Q: What does GFN1-xTB (tight binding) give for In₄Al₂P₅As (P3m1) ((0001) plane strained biaxially by +1.6%, remaining dimensions unchanged)?
A: The energy difference ΔE with respect to the unstrained lattice is 5.674 meV per atom and the average in-plane stress (tensile positive) is 2.223 GPa.

Q: What does PBEsol give for TaRu (P4/nmm)?
A: The room-temperature resistivity is 38.9 uOhm cm.

Task: estimate the r²SCAN+rVV10 with HSE06 band edges result for a F interstitial defect in h-BN (P6₃/mmc) (at the allowed chemical potentials that minimize its formation energy) (remark: further charges may be stable).
Answer: defect formation energy with E_F halfway between the VBM and CBM 1.76 eV

Task: estimate the r²SCAN-L result for AlB₄Sb₃As₂ (R3m) (remark: doubtful: it includes the strain energy of another functional's geometry).
Answer: formation energy per atom 0.28 eV/atom

Task: estimate the HSE06 result for the silver gold mercury oxide Ag₃AuHg₂O₈ (P1̄).
Answer: computed min. direct gap 2.006 eV

Q: What does r2SCAN give for SrMgCuGa2 (Imm2)?
A: The wavelength of the dip in R(λ) is 650 nm and the reflectivity at the dip is 55 %.

Q: What does r²SCAN+rVV10 give for melt-quenched amorphous (SiO₂)₀.₅₈(BaO)₀.₂₆(ZrO₂)₀.₁₆ (remark: a learned potential made the glass; this method failed its lab check; its conductivities tend to be low)?
A: The Allen-Feldman thermal conductivity at 600 K is 0.649 W m⁻¹ K⁻¹.

Q: What does r2SCAN give for AcB2O4Br (P-1)?
A: The valence-band separation E_v1 − E_v2 is 0.55 eV.